{"compound": "KTe6 (potassium telluride)", "space_group": "C2/c, #15", "method": "r²SCAN+rVV10", "unit cell volume [Å³]": 970.8, "number of formula units Z": 4}
{"compound": "Ti3V2Si3 (titanium vanadium silicide)", "space_group": "P6_3/mcm, #193", "method": "PET-OMAD-S (machine-learned potential)", "unit cell volume [Å³]": 224.6, "number of formula units Z": 2}
{"compound": "Tb6MgO6Cl8", "space_group": "P-4m2", "method": "r²SCAN+rVV10", "unit cell volume [Å³]": 380.3, "number of formula units Z": 1}
{"compound": "Sc3RuC4 (scandium ruthenium carbide)", "space_group": "Immm, #71", "method": "r2SCAN meta-GGA", "unit cell volume (16 atoms) [Å³]": 184.0}
{"compound": "NbV3 intermetallic", "space_group": "P4/nmm, #129", "method": "AM05", "unit cell volume [Å³]": 113.7, "number of formula units Z": 2, "volume per atom [Å³]": 14.22}
{"compound": "MgMoO3", "space_group": "Cmcm", "method": "MACE-MPA-0 (machine-learned potential)", "remark": "doubtful: it relaxed to a cell whose proportions differ from the given one's by over 8%", "unit cell volume (Z = 4) [Å³]": 216.8, "volume per atom [Å³]": 10.84}
{"compound": "Ag2CuSn2 intermetallic", "space_group": "Fmmm, #69", "method": "rVV10", "unit cell volume [Å³]": 421.4, "number of atoms in the cell": 20}
{"compound": "Mg12Zn2In3Ga intermetallic", "space_group": "P-6, #174", "method": "DFT (PBEsol)", "unit cell volume [Å³]": 374.3, "number of formula units Z": 1}
{"compound": "Sc6Cr2InS3", "space_group": "C2/m", "method": "r²SCAN+rVV10", "remark": "not the ground state", "unit cell volume [Å³]": 480.9, "number of formula units Z": 2}
{"compound": "Mn3Ru", "space_group": "Cmcm", "method": "r2SCAN meta-GGA", "unit cell volume (16 atoms) [Å³]": 222.1}
{"compound": "TlLaSe2", "space_group": "Fd-3m", "method": "r²SCAN+rVV10", "unit cell volume (Z = 16) [Å³]": 2017, "volume per atom [Å³]": 31.52}
{"compound": "In5GaN2As4", "space_group": "Cm", "method": "GAM", "unit cell volume [Å³]": 598.3, "number of atoms in the cell": 24}
{"compound": "ScPt3", "space_group": "Pm-3n", "method": "DFT (PBE)", "unit cell volume (Z = 2) [Å³]": 136.2, "volume per atom [Å³]": 17.03}
{"compound": "DyFe4Si2", "space_group": "Pnnm", "method": "r2SCAN meta-GGA", "unit cell volume (Z = 2) [Å³]": 198.2}
{"compound": "MnNi5", "space_group": "C2/m", "method": "r2SCAN meta-GGA", "unit cell volume (12 atoms) [Å³]": 132.1}
{"compound": "LiLuO2 (lithium lutetium oxide)", "space_group": "I4_1/amd, #141", "method": "r2SCAN meta-GGA", "unit cell volume (Z = 4) [Å³]": 191.0, "volume per atom [Å³]": 11.94}
{"compound": "Y6VO12 (yttrium vanadium oxide)", "space_group": "R-3, #148", "method": "r2SCAN meta-GGA", "unit cell volume (hexagonal axes, 57 atoms) [Å³]": 748.4}
{"compound": "Zr2FeP (zirconium iron phosphide)", "space_group": "Amm2, #38", "method": "r2SCAN meta-GGA", "unit cell volume (8 atoms) [Å³]": 136.2}
{"compound": "C4 Ge1 Hf2 Ti1", "space_group": "P3m1, #156", "method": "optB88-vdW", "unit cell volume (8 atoms) [Å³]": 114.6, "volume per atom [Å³]": 14.33}
{"compound": "In3 S6 Sb1", "space_group": "P2_1/m, #11", "method": "HSEsol", "unit cell volume [Å³]": 458.2, "number of formula units Z": 2}
{"compound": "TaNbCo4Mo2 intermetallic", "space_group": "P-4m2, #115", "method": "DFT (PBEsol)", "unit cell volume [Å³]": 104.7, "number of atoms in the cell": 8}
{"compound": "RhPtAgAl intermetallic", "space_group": "F-43m, #216", "method": "r²SCAN-L", "unit cell volume (16 atoms) [Å³]": 246.0, "volume per atom [Å³]": 15.38}
{"compound": "TaIr2Al intermetallic", "space_group": "P4/mmm, #123", "method": "DFT-LDA", "unit cell volume [Å³]": 56.68, "number of atoms in the cell": 4, "volume per atom [Å³]": 14.17}
{"compound": "Ga2 Ge3 In1 La3 Y3", "space_group": "C2, #5", "method": "HSEsol+SOC", "unit cell volume [Å³]": 611.8, "number of formula units Z": 2, "volume per atom [Å³]": 25.49}